{"compound": "CaAs", "space_group": "P-62m", "system": "C on As's site, site 2e at 0 0 0.29", "method": "r2SCAN+rVV10 with HSE06 band edges", "remark": "further charges may be stable", "donor level (0/+1) above Ev [eV]": 0.14, "donor level (0/+1) below Ec [eV]": 0.25}
{"compound": "Se₄Tl₃V", "space_group": "I4̄3m", "system": "Ce dopant on a Tl site", "method": "r2SCAN+rVV10 with HSE06 band edges", "triple donor level (+2/+3) above Ev [eV]": 0.15, "triple donor level (+2/+3) below Ec [eV]": 2.15, "double donor level (+1/+2) above Ev [eV]": 1.13, "double donor level (+1/+2) below Ec [eV]": 1.17, "donor level (0/+1) above Ev [eV]": 1.53, "donor level (0/+1) below Ec [eV]": 0.77}
{"compound": "PbAs2O6", "space_group": "P-31m", "system": "Mo on As's site", "method": "DD-RSH-CAM", "donor level (0/+1) above Ev [eV]": 1.68, "donor level (0/+1) below Ec [eV]": 3.27}
{"compound": "monoclinic hafnium oxide", "space_group": "P2₁/c", "system": "La–Sn defect pair (La_{Hf}–Sn_{Hf})", "method": "hybrid DFT (HSE06)", "acceptor level (-1/0) above Ev [eV]": 0.97, "acceptor level (-1/0) below Ec [eV]": 4.71, "transition level (-3/-1) above Ev [eV]": 4.71, "transition level (-3/-1) below Ec [eV]": 0.97}
{"compound": "CaO₅Si₂", "space_group": "P1̄", "system": "Li dopant on a Ca site, site 2i at 0.11 0.53 0.21", "method": "DD-RSH-CAM", "remark": "further charges may be stable", "acceptor level (-1/0) above Ev [eV]": 2.43, "acceptor level (-1/0) below Ec [eV]": 6.54}
{"compound": "Bi₃SbSe₆", "space_group": "P2₁/m", "system": "Se monovacancy, site 2e at 0.03 0.25 0.89", "method": "DD-RSH-CAM", "remark": "further charges may be stable", "transition level (0/+2) above Ev [eV]": 0.92, "transition level (0/+2) below Ec [eV]": 0.17}
{"compound": "amorphous Nb₂O₅", "system": "C dopant on an O site, mean over sites", "method": "hybrid DFT (HSE06)", "remark": "this method failed its lab check; a learned potential made the glass; the carrier often lies away from the defect", "acceptor level (-1/0) above Ev [eV]": 3.98, "acceptor level (-1/0) below Ec [eV]": 0.34, "double acceptor level (-2/-1) above Ev [eV]": 3.58, "double acceptor level (-2/-1) below Ec [eV]": 0.74}
{"compound": "tetragonal aluminum sulfide", "system": "Be dopant on an Al site, site 8e at 0 0.25 0.2", "method": "r2SCAN with HSE06 band edges", "remark": "further charges may be stable", "acceptor level (-1/0) above Ev [eV]": 0.55, "acceptor level (-1/0) below Ec [eV]": 2.04}
{"compound": "wurtzite aluminum nitride", "space_group": "P6₃mc", "system": "Hf–Li defect pair (Hf_{Al}–Li_{Al})", "method": "DFT (r2SCAN)", "donor level (0/+1) above Ev [eV]": 0.22, "acceptor level (-1/0) above Ev [eV]": 0.79}
{"compound": "Al₂O₅Sr₂", "space_group": "Ima2", "system": "Ti dopant on an Al site, site 4a at 0 0 0.5", "method": "r2SCAN with HSE06 band edges", "remark": "further charges may be stable", "donor level (0/+1) above Ev [eV]": 3.41, "donor level (0/+1) below Ec [eV]": 1.16, "acceptor level (-1/0) above Ev [eV]": 4.47, "acceptor level (-1/0) below Ec [eV]": 0.10}
{"compound": "Sc₂(CN₂)₃ (scandium carbodiimide)", "space_group": "R3̄c", "system": "Mg dopant on a Sc site", "method": "DD-RSH-CAM", "remark": "further charges may be stable", "acceptor level (-1/0) above Ev [eV]": 1.26, "acceptor level (-1/0) below Ec [eV]": 4.72}
{"compound": "amorphous Y₂O₃", "system": "N dopant on an O site, mean over sites", "method": "hybrid DFT (HSE06)", "remark": "this method failed its lab check; a learned potential made the glass", "donor level (0/+1) above Ev [eV]": 2.35, "donor level (0/+1) below Ec [eV]": 2.84, "acceptor level (-1/0) above Ev [eV]": 2.14, "acceptor level (-1/0) below Ec [eV]": 3.06, "transition level (-1/+1) above Ev [eV]": 2.25, "transition level (-1/+1) below Ec [eV]": 2.95}
{"compound": "Cu6NbVTe8", "space_group": "P-42m", "system": "Nb on Cu's site, site 2e at 0.5 0 0", "method": "hybrid DFT (HSE06)", "remark": "further charges may be stable", "donor level (0/+1) above Ev [eV]": 0.43, "donor level (0/+1) below Ec [eV]": 0.92, "acceptor level (-1/0) above Ev [eV]": 1.14, "acceptor level (-1/0) below Ec [eV]": 0.22}
{"compound": "F₈Ge₃", "space_group": "P2₁/c", "system": "O dopant on a F site, site 4e at 0.02 0.56 0.36", "method": "hybrid DFT (HSE06)", "transition level (-1/+1) above Ev [eV]": 2.01, "transition level (-1/+1) below Ec [eV]": 3.87}
{"compound": "Zn4Se3S", "space_group": "P-43m", "system": "N on Se's site", "method": "hybrid DFT (HSE06)", "acceptor level (-1/0) above Ev [eV]": 0.12, "acceptor level (-1/0) below Ec [eV]": 2.46}
{"compound": "Ag₂Se₂SnTe", "space_group": "Cmc2₁", "system": "Sn monovacancy", "method": "r2SCAN+rVV10 with HSE06 band edges", "acceptor level (-1/0) above Ev [eV]": 0.68, "acceptor level (-1/0) below Ec [eV]": 0.06}